Calculated properties

We ran r2SCAN+rVV10 on gibbsite (AlH3O3) and found that its energy above the hull (EAH) is 12 meV/atom, its cohesive energy is 4.67 eV atom⁻¹ and its D_calc is 2.51 g cm⁻³. In the lab, it shows a cohesive energy of 716.42 kcal/mol (enthalpy of atomisation at 298.15 K) and a density of 2.53 g/cm³ (bayerite, 298 K).
When C2FeO6Rb (space group R-3, No. 148) is calculated with r2SCAN+U, the ab-plane effective electron mass is 5.1 m_e.